Calculated properties

## MgZn7O8 (Cm, no. 8)
r²SCAN results
unit cell volume (32 atoms): 377.9 Å³

## NiPt5Fe2 (I4/mmm, no. 139)
HSE results
unit cell volume: 229.3 Å³
number of formula units Z: 2

## rock-salt ZrC
GGA-PBEsol results
cell volume: 101.9 Å³
number of atoms in the cell: 8
volume per atom: 12.74 Å³

## Au3HfTe4 (P-43m, no. 215)
r2SCAN+rVV10 results
cell volume (Z = 1): 232.7 Å³

## MnC6O2N6H8 (C2/m, no. 12)
r2SCAN+rVV10 results
unit cell volume: 503.2 Å³
number of atoms in the cell: 46

## Hf3Te (Pm-3m, no. 221)
MS0 results
volume of the conventional unit cell (4 atoms): 83.10 Å³
volume per atom: 20.78 Å³

## CuIn3Se5 (Pm, no. 6)
r2SCAN+rVV10 results
unit cell volume (36 atoms): 938.9 Å³

## BaTiW29Al4Ge2B32 (P2/m, no. 10)
r²SCAN results
volume of the conventional unit cell (69 atoms): 776.9 Å³

## Cs2PdF6 (P-3m1, no. 164)
r2SCAN+D3(BJ)-ATM results
conventional cell volume (Z = 1): 163.9 Å³
volume per atom: 18.22 Å³

## HfZrTi2P2 (I4mm, no. 107)
HSE results
unit cell volume: 193.4 Å³
number of formula units Z: 2

## BaH2 (Pnma, no. 62)
LAK results
unit cell volume (Z = 4): 228.8 Å³

## HfGaGe (Cmcm, no. 63)
r²SCAN results
volume of the conventional unit cell (12 atoms): 211.8 Å³

## Sr2Cu2SnSe4 (R-3m, no. 166)
r²SCAN results
cell volume V (hexagonal axes): 666.6 Å³
number of formula units Z: 3
volume per atom: 24.69 Å³

## Heusler MnPd2Ge (Fm-3m)
optB86b-vdW results
unit cell volume (Z = 4): 235.7 Å³

## Ru3Rh (P-6m2, no. 187)
MACE-MPA-0 (machine-learned potential) results
cell volume (4 atoms): 55.66 Å³

## K4BeP2 (R-3m, no. 166)
SevenNet-l3i5 (machine-learned potential) results
cell volume (hexagonal axes): 677.2 Å³
number of formula units Z: 3